Within r2SCAN shifted to the HSE06 gap, CsSnSbF6 (space group P3) is found to have a long-wavelength refractive index of 1.62, an ε_inf of 2.62, an optical constant n at 589 nm of 1.64, a long-wavelength refractive-index anisotropy of 0.073, a 589 nm birefringence of 0.083 and an Abbe coefficient of 34.

Within r²SCAN, a neutral Cu vacancy in IrCuSr₃O₆ (space group No. 15) (μ_Cu at the Cu-rich limit) is found to have a formation enthalpy of 0.71 eV.

Within r2SCAN+rVV10, Sb₄Te₃Se₃ (space group No. 8) is found to have an E_form of -0.21 eV atom⁻¹.

The (110) surface of Dy2NiSn6 (space group Cmmm) (ending in Sn over Ni) was studied in r²SCAN, where its work function φ equals 4.43 eV.

Cu₃Rb₂Br₈ (space group No. 2) was studied in r2SCAN+rVV10, where its formation energy relative to the convex hull equals 34 meV atom⁻¹, its E_coh equals 2.88 eV atom⁻¹ and its ρ_calc equals 4.30 g/cm^3.

C₂₄H₂₂Cl₂CoN₆O₂ (space group No. 2) was studied in r2SCAN+rVV10, where its second-order elastic constant C11 equals 18.0 GPa, its second-order elastic constant C12 equals 11.0 GPa, its second-order elastic constant C13 equals 10.9 GPa, its second-order elastic constant C22 equals 24.5 GPa, its second-order elastic constant C23 equals 12.4 GPa and its second-order elastic constant C33 equals 24.0 GPa.

Sn₂Cu₂Ba (space group No. 139) was studied in r²SCAN, where its density of states at the Fermi level with spin-orbit coupling equals 0.38 per eV per atom.

Within r2SCAN+U, Mn₄Be₃Si₃O₁₂Te (space group No. 218) is found to have an average Bader volume of Be of 1.4 Å^3, an average Bader volume of Mn of 12.9 Å^3, an average Bader volume of Si of 2.8 Å^3, an average Bader volume of O of 15.7 Å^3 and an average Bader volume of Te of 47.5 Å^3.